Calculated properties

formula	space group	theory	phonon-limited resistivity at 300 K along the most conductive direction (r2SCAN, with any spin-orbit correction) [micro-ohm cm]
monoclinic Sc5AsS5	#12	DFT (r2SCAN)	22.41
rhombohedral Y2N	#166	DFT (r2SCAN)	34.97
orthorhombic SmPdGa	#62	DFT (r2SCAN)	50.56